Simulation summary

CdIn₆Sr₂ in No. 164 by MACE-MPA-0 (machine-learned potential) => volume of the unit cell 259.4 Å³, number of formula units Z 1
Sr2Mg7As6 in P2/m by r2SCAN+rVV10 => volume of the unit cell 730.5 Å³, number of formula units Z 2